First-principles data

ScMn₃Ge₂ [No. 194] by DFT-r2SCAN -> shear modulus 30.7 GPa, Young's modulus 82.2 GPa, Poisson ratio 0.34, density 6.00 g/cm³, hydrostatic bulk modulus 84.5 GPa, universal anisotropy index 0.69